Ta3Nb5N6 in Amm2
functional: PBEsol+DMFT
electronic specific heat coefficient: 13.99 mJ/(mol K²)

orthorhombic MoZr2Si6(001) surface in #21, 13.4 Å slab
functional: PBEsol+DMFT
electronic specific heat coefficient: 7.092 mJ/(mol K²)

monoclinic PdTeI2 in #11, +1.5% [100]/[010] shear strain
functional: PBEsol+DMFT
electronic specific heat coefficient: 0.624 mJ/(mol K²)

tetragonal Co2MoCrTi4 in #123, superlattice with 1/1 periodicity
functional: PBEsol+DMFT
electronic specific heat coefficient: 23.408 mJ/(mol K²)

rhombohedral W3Nb2 in #166
functional: PBEsol+DMFT
electronic specific heat coefficient: 5.945 mJ/(mol K²)

tetragonal GaMnSi in #139
functional: PBEsol+DMFT
electronic specific heat coefficient: 6.087 mJ/(mol K²)

D022 Pd3V, +1.5% [100]/[001] shear strain
functional: PBEsol+DMFT
electronic specific heat coefficient: 15.868 mJ/(mol K²)

trigonal IrNiCo8 in #156
functional: PBEsol+DMFT
electronic specific heat coefficient: 149.9 mJ/(mol K²)

trigonal PdKS6Br in #149
functional: PBEsol+DMFT
electronic specific heat coefficient: 16.641 mJ/(mol K²)

monoclinic PdFeTe4 in #10
functional: PBEsol+DMFT
electronic specific heat coefficient: 16.512 mJ/(mol K²)

hexagonal VHfCS in #187, keeping the HfNbCS lattice
functional: PBEsol+DMFT
electronic specific heat coefficient: 8.100 mJ/(mol K²)

Ti2Cl3Br3 in Amm2, -1.5% biaxial strain in the (010) plane
functional: PBEsol+DMFT
electronic specific heat coefficient: 29.688 mJ/(mol K²)

Ta2NbGa2 in P4/mbm
functional: PBEsol+DMFT
electronic specific heat coefficient: 4.350 mJ/(mol K²)

monoclinic Ti3Se4 in #12
functional: PBEsol+DMFT
electronic specific heat coefficient: 27.461 mJ/(mol K²)

HfRhPtGa in I-4m2
functional: PBEsol+DMFT
electronic specific heat coefficient: 1.124 mJ/(mol K²)

tetragonal ZnCo2Gd3 in #123
functional: PBEsol+DMFT
electronic specific heat coefficient: 18.354 mJ/(mol K²)

orthorhombic Co5MoWTi in #38
functional: PBEsol+DMFT
electronic specific heat coefficient: 32.304 mJ/(mol K²)

orthorhombic IrNiRu2Sr2As4 in #21
functional: PBEsol+DMFT
electronic specific heat coefficient: 18.64 mJ/(mol K²)

tetragonal FeRe4Si3 in #140
functional: PBEsol+DMFT
electronic specific heat coefficient: 25.768 mJ/(mol K²)

tetragonal Fe8Si in #139
functional: PBEsol+DMFT
electronic specific heat coefficient: 61.137 mJ/(mol K²)

Ta3Ni in Cmmm, at 8 GPa
functional: PBEsol+DMFT
electronic specific heat coefficient: 9.680 mJ/(mol K²)

orthorhombic Nb11Hf(010) surface in #65, 7.0 Å slab
functional: PBEsol+DMFT
electronic specific heat coefficient: 42.12 mJ/(mol K²)

tetragonal NbBa2O4 in #139
functional: PBEsol+DMFT
electronic specific heat coefficient: 12.565 mJ/(mol K²)

cubic NbTaSr2O6 in #225
functional: PBEsol+DMFT
electronic specific heat coefficient: 8.12 mJ/(mol K²)